At the r²SCAN+rVV10 level, a (0001)-oriented surface of MgBi2O6 (#162) shows a VBM depth below vacuum (semi-local functional) of 8.50 eV and an E_vac − E_CBM (semilocal DFT) of 7.37 eV. At the r²SCAN+rVV10 level, gamma-CuBr (F-43m) shows a modulus of rigidity (G) of 11 GPa and an E of 30 GPa. According to r2SCAN, RuNbAs (#189) has a bulk resistivity times mean free path along the axis where the product is largest of 28.5 ×10⁻¹⁶ Ω m² and a current spin polarisation P of 15 %. At the r²SCAN+rVV10 level, CH5NTeZn (#61) shows an elastic stiffness C11 of 52.5 GPa, an elastic stiffness C12 of 6.2 GPa, an elastic stiffness C13 of 10.0 GPa, an elastic stiffness C22 of 17.6 GPa, an elastic stiffness C23 of 8.6 GPa and an elastic stiffness C33 of 50.5 GPa. According to r2SCAN, RhCoV2 (#123) has an electronic DOS at the Fermi energy of 1.01 per eV per atom. At the r2SCAN level, InNiLa2 (#123) shows a modulus of rigidity (G) of 16.2 GPa, an E of 44.3 GPa, a ν of 0.37, a crystal density of 7.13 g cm⁻³, a bulk modulus of elasticity of 55.0 GPa and a universal elastic anisotropy index of 0.22. According to r²SCAN+U, alpha-KMo2O13P3 has a bulk modulus of 37 GPa. At the r²SCAN+D3(BJ) level, a neutral O interstitial in Sc5As4Se (Immm) (30-atom cell, from the pure elements) shows a formation energy E_f of -2.11 eV. According to r2SCAN, Zr6PtSb2 (P-62m) (+3.6% biaxial strain in the (11-20) plane) has a V/N of 22.9 Å3/atom. According to HSE06, a (2 0 -1)-oriented surface of ZnSiAsP (#9) (outermost layer SiAs, subsurface ZnP, from the bulk band edges) has a surface electron affinity (EA) of 3.86 eV. According to HSE06, CaNi2P2O8 (#15) has a computed VBM–CBM gap of 4.52 eV. At the SevenNet-0 (machine-learned potential) level, Mg4Se3S (P-43m) shows a V/N of 26.0 Å3/atom. At the r2SCAN level, the Ni 2p core level of YNiCu4 (P-6m2) (reference: NiAl, in space group 221) shows a Fermi-level-referenced binding energy (BE) of 852.17 eV, a core-level shift (CLS) of -0.63 eV, a core-level binding energy shift due to initial-state effects of -0.44 eV and a BE shift due to core-hole screening of -0.19 eV. According to r²SCAN+U, ScMn2Ba3O9 (#194) has a Mn–O nearest-neighbor distance of 1.88 Å, a Sc–O nearest-neighbor distance of 2.10 Å and a Ba–O nearest-neighbor distance of 2.87 Å. According to PBEsol, InLaGeN2O2 (#156) (remark: without LO-TO splitting) has a highest phonon wavenumber at q = 0 (without LO–TO splitting) of 962 1/cm. At the r2SCAN level, Sr2Cu4InGa3 (P-4m2) shows an imaginary dielectric function ε2 (interband only) at 0.5 eV of 78, an imaginary dielectric function ε2 (interband only) at 0.75 eV of 37, an imaginary dielectric function ε2 (interband only) at 1 eV of 32, an imaginary dielectric function ε2 (interband only) at 1.25 eV of 27, an imaginary dielectric function ε2 (interband only) at 1.5 eV of 24 and an imaginary dielectric function ε2 (interband only) at 2 eV of 14. At the r²SCAN with HSE06 band edges level, interstitial O in Dy(IO3)3 (P21/c) shows an E_ZPL (electron capture, initial charge -1) of 2.09 eV, a dFC (electron capture, initial charge state -1) of 1.10 eV, a mean phonon energy of the q → q − 1 electron-capture transition with q = -1 of 56 meV, a classical barrier height Eb for radiationless electron capture at defect charge -1 of 0.22 eV, a luminescence band maximum for radiative capture of an electron by the defect with charge -1 of 0.99 eV and a full width at half maximum of the emission band at 300 K for electron capture at charge -1 of 0.66 eV. According to r²SCAN+rVV10, LaTlGeS4 (#11) has a VB1–VB2 splitting of 0.05 eV. At the r²SCAN+rVV10 level, Mo(110) on W-ended WC(0001) (tungsten carbide structure) shows a work of separation of 6.15 J/m^2, a work of adhesion Wad (at most 2γ_metal) of 6.15 J/m^2, a contact angle θ of 34.5 degrees and an equilibrium interfacial distance d0 of 2.33 Å. At the r2SCAN level, Au4AgSr2Ge3 (#115) shows a modulus of rigidity (G) of 19.5 GPa, an E of 54.0 GPa, a ν of 0.39, a crystal density of 9.81 g cm⁻³, a bulk modulus of elasticity of 79.6 GPa and a universal elastic anisotropy index of 0.64. At the r²SCAN + SOC level, conduction electrons in InSiSe3 (#162) shows a thermoelectric power at 300 K and a carrier density of 1e+18 cm⁻³ of -258 uV/K, a thermoelectric power at 300 K and a carrier density of 1e+19 cm⁻³ of -97 uV/K and a thermoelectric power at 300 K and a carrier density of 1e+20 cm⁻³ of -63 uV/K. According to r²SCAN+rVV10, Sb3As (#166) has a real part of the dielectric function at 633 nm of -43 and an Im(ε) at 633 nm of 10. At the r²SCAN+rVV10 level, Cr2GaMnTe6 (#146) shows an ωp of 1.22 eV, a √⟨v_F²⟩ of 2.67 ×10⁵ m/s, a ρλ of 94.4 ×10⁻¹⁶ Ω m², a minimum plasma energy ħω_p of 1.18 eV, a maximum plasma frequency of 1.30 eV and a resistivity–mean free path product along the best axis of 82.2 ×10⁻¹⁶ Ω m². At the HSE06 level, Heusler InCu2Mn shows a density of states within about 0.2 eV of the Fermi energy of 0.240 states/eV per atom, a spin polarisation in the vicinity of the Fermi level of -13.53 % and a largest local magnetic moment (spin contribution) of 4.362 μB. According to r2SCAN, Mg2BaAs2 (#139) has a ΔHf of -1.12 eV per atom. According to r2SCAN, Sc4Pd15Bi (P4/mmm) has an imaginary dielectric function ε2 (interband only) at 3 eV of 13 and an imaginary dielectric function ε2 (interband only) at 5 eV of 7.2. At the r2SCAN level, the (101) surface of LiCa2NiN2 (P42/mnm) (remark: may be polar) shows a surface formation energy of 1.06 J/m^2. According to r2SCAN, the Mössbauer signal from 119Sn nuclei in SnCO3 (#62) has a Sn isomer shift relative to CaSnO3 or SnO2 of 3.80 mm/s, a Sn quadrupole splitting of 1.13 mm/s, a Vzz(Sn) of -13.3 ×10²¹ V/m² and a quadrupole asymmetry parameter for tin of 0.41. At the r²SCAN+rVV10 shifted to the HSE06 gap level, Na3CeNp2Se6 (C2/m) shows a computed optical absorption onset relative to Eg of 0.56 eV, a direct absorption onset at α = 10 μm⁻¹ of 2.35 eV, a direct-transition absorption coefficient α(589 nm) of 0.98 per μm and an ideal solar cell efficiency for a 0.5 μm thick absorber with direct absorption only of 15.9 %. According to r2SCAN, Ga2NiTb (#63) has a Ga NQCC (absolute value) of 27.4 MHz and a highest zero-field quadrupole resonance frequency of the Ga nuclei of 13.7 MHz. According to PBEsol, Co3Hf (#221) has a C12 of 168.9 GPa, a C44 of 116.2 GPa, a largest local magnetic moment (spin contribution) of 0.984 μB, a polycrystalline Poisson's ratio ν (Hill average) of 0.319, a longitudinal sound speed in the polycrystalline material of 5.128 km/s and a polycrystalline shear wave velocity of 2.646 km/s. According to r2SCAN, PtCoFe6 (#166) has an unscreened Drude plasma frequency ħω_p of 5.74 eV, a minimum unscreened ħω_p over polarizations of 5.65 eV, a lowest plasmon frequency of 14.94 eV, a localised surface plasmon Q factor (−ε1/ε2) for 633 nm light of 0.21, a solar absorptance αs (opaque) of 35 % and a fraction of daylight transmitted by a 10-nm-thick film of 22 %.